Computed values

At the DFT-r2SCAN level, Fe2Co2Al (R-3m, no. 166) shows a total spin moment of 7.91 μB/formula unit. At the revTPSS level, HfCo2Ga (Fm-3m, no. 225) (remark: other calculations of this phase find no net moment) shows a total magnetic moment per formula unit of 1.00 μB. According to r2SCAN+rVV10, NaLaPo2 (R-3m, no. 166) has a net moment of 0.00 μB/formula unit. At the r2SCAN+rVV10 level, HgBeTe2 (P42/m, no. 84) shows a net magnetisation per formula unit of 0.00 Bohr magnetons. According to DFT-r2SCAN, LiAg2 (P6/mmm) has a net moment per formula unit of 0.00 μB. According to DFT-r2SCAN, Y2(SO4)3 (R-3c) has a magnetic moment of 0.00 μB per formula unit. At the r2SCAN+rVV10 level, Eu2Bi2S5 (P-3m1, no. 164) (remark: the magnetic order is undecided) shows a total spin moment per formula unit of 13.98 μB. According to DFT-PBEsol, Ti3NbRu3Co (P4mm, no. 99) (remark: another spin order may be lower) has a net moment of 1.46 μB/formula unit.